Within LDA, S1 Se1 Sn3 Te1 (space group #156) is found to have a cell volume V (Z = 1) of 160.2 Å³.
Ba1 Hg1 K1 Sb1 (space group #215) was studied in PBEsol, where its cell volume V (16 atoms) equals 554.3 Å³.
Ga1 N2 Sc1 (space group #166) was studied in SevenNet-0 (machine-learned potential), where its cell volume V (hexagonal axes) equals 127.8 Å³, its number of formula units Z equals 3 and its volume per atom equals 10.65 Å³.
Ge1 Li2 Te4 Zn1 (space group #82) was studied in r²SCAN, where its cell volume V equals 479.5 Å³, its number of formula units Z equals 2 and its volume per atom equals 29.97 Å³.
P1 Ru1 Zr4 (space group #124) was studied in r²SCAN, where its cell volume V equals 234.2 Å³, its number of formula units Z equals 2 and its volume per atom equals 19.52 Å³.
Within r2SCAN+D3(BJ)-ATM, Ra2ZnF6 (space group P-3m1) is found to have a cell volume V of 138.4 Å³, a number of atoms in the cell of 9 and a volume per atom of 15.37 Å³.
Within r2SCAN+rVV10, Br6 K2 Re1 (space group #87) is found to have a cell volume V (Z = 2) of 544.7 Å³.
Ge1 Si4 Sn1 (space group #44) was studied in PBEsol, where its cell volume V equals 271.9 Å³ and its number of formula units Z equals 2.
O2 Si1 (space group #33) was studied in PBE, where its cell volume V equals 185.7 Å³ and its number of atoms in the cell equals 12.
Within RPBE, Hg1 Te8 Zn7 (space group #6) is found to have a cell volume V of 520.5 Å³ and a number of atoms in the cell of 16.
Within r²SCAN, As4 Ga4 Te1 Zn1 (space group #82) is found to have a cell volume V of 478.6 Å³ and a number of atoms in the cell of 20.
Within r2SCAN+D3, BaIrN (space group P42/mmc) is found to have a cell volume V of 122.8 Å³, a number of atoms in the cell of 6 and a volume per atom of 20.47 Å³.
BaMn2As2 (space group I4/mmm) was studied in CHGNet 0.3.0 (machine-learned potential), where its cell volume V equals 215.8 Å³, its number of formula units Z equals 2 and its volume per atom equals 21.58 Å³.
Pb3 Si5 (space group #38) was studied in AM05, where its cell volume V (Z = 2) equals 428.8 Å³ and its volume per atom equals 26.80 Å³.
Cu3 Ni1 (space group #139) was studied in PET-OMat-S (machine-learned potential), where its cell volume V (16 atoms) equals 183.6 Å³.
S1 Se4 Sr5 (space group #71) was studied in SevenNet-0 (machine-learned potential), where its cell volume V (20 atoms) equals 612.1 Å³.